Simulation summary

At the rMS-RPBEl level, Re₂Pt₂Se₅Te₃ in No. 156 (remark: another spin order may be lower) shows a magnetic moment of 2.86 μB per formula unit.

At the r2SCAN meta-GGA level, Ni₆Sn₂Si in No. 189 shows a magnetic moment of 0.00 μB per formula unit.

At the r2SCAN meta-GGA level, Y₂Ti₂O₅S₂ in No. 139 shows a magnetic moment of 0.00 μB per formula unit.

According to DFT (PBEsol), CaMgFe₄O₆ in No. 12 (remark: another spin order may be lower) has a magnetic moment of 16.00 μB per formula unit.

At the DFT (PBE) level, Ni₂CoPd in No. 123 shows a magnetic moment of 3.28 μB per formula unit.

At the r2SCAN meta-GGA level, K₂NiAs₂ in No. 63 shows a magnetic moment of 0.00 μB per formula unit.

According to r²SCAN+U, CaFe₃O₅ in No. 63 has a magnetic moment of 0.00 μB per formula unit.

At the r2SCAN meta-GGA level, Cu3O4 in P-1 (remark: the magnetic order is undecided) shows a magnetic moment of 0.98 μB per formula unit.

According to r2SCAN meta-GGA, La₂PtGe₂ in No. 63 has a magnetic moment of 0.00 μB per formula unit.

According to r²SCAN+U, wakefieldite (CeVO₄) (remark: the magnetic order is undecided) has a magnetic moment of 0.00 μB per formula unit.

According to r2SCAN meta-GGA, TmNiBC in No. 129 (remark: 4f moments left out) has a magnetic moment of 0.00 μB per formula unit.

According to r2SCAN meta-GGA, YCoRu in No. 74 has a magnetic moment of 0.00 μB per formula unit.

At the r2SCAN meta-GGA level, La3Tl in Pm-3m (remark: the magnetic order is undecided) shows a magnetic moment of 1.06 μB per formula unit.

At the r2SCAN meta-GGA level, Ca₃CdTe₄ in No. 215 shows a magnetic moment of 0.00 μB per formula unit.

At the r2SCAN meta-GGA level, Ti₃VB₄CO in No. 160 shows a magnetic moment of 0.00 μB per formula unit.

According to r²SCAN+D4, TiS₅ in No. 63 has a magnetic moment of 0.00 μB per formula unit.

According to r2SCAN meta-GGA, Li₂Ag₂VO₄ in No. 38 has a magnetic moment of 0.00 μB per formula unit.

At the r2SCAN meta-GGA level, WFe₂Pt₉ in No. 123 shows a magnetic moment of 0.00 μB per formula unit.

According to HSE06+D3, Cu2Ga2Te3S in C2 has a magnetic moment of 0.00 μB per formula unit.

According to rVV10, VSnS₄ in No. 31 (remark: another spin order may be lower) has a magnetic moment of 0.70 μB per formula unit.

According to PBE+U, Li₃CuNi₄O₈ in No. 12 (remark: another spin order may be lower) has a magnetic moment of 8.0 μB per formula unit.

At the r2SCAN meta-GGA level, Co₂B in No. 180 shows a magnetic moment of 2.71 μB per formula unit.

At the r2SCAN meta-GGA level, MgIrGe in P4/nmm shows a magnetic moment of 0.00 μB per formula unit.

According to DFT (PBEsol), CaMnNi₂P₂ in No. 164 has a magnetic moment of 3.4 μB per formula unit.

At the DFT (PBE) level, NaFe2F6 in C2/m shows a magnetic moment of 0.00 μB per formula unit.

According to r²SCAN+rVV10, BaGa₂SiSe₆ in No. 1 has a magnetic moment of 0.00 μB per formula unit.

At the r²SCAN+rVV10 level, RbAg₂AsS₄ in No. 121 shows a magnetic moment of 0.00 μB per formula unit.

According to DFT (PBEsol), NbCo₄Ru₅ in No. 123 (remark: another spin order may be lower) has a magnetic moment of 3.02 μB per formula unit.

At the r2SCAN meta-GGA level, Nb3Fe in P4/mmm (remark: another spin order may be lower) shows a magnetic moment of 1.31 μB per formula unit.

According to r2SCAN meta-GGA, MnFe14Ge in Cmmm has a magnetic moment of 39.4 μB per formula unit.

At the r2SCAN meta-GGA level, La2FeCuGe2 in P-6m2 (remark: another spin order may be lower) shows a magnetic moment of 2.84 μB per formula unit.

According to r²SCAN+rVV10, Na₂In₂SiSe₆ in No. 9 has a magnetic moment of 0.00 μB per formula unit.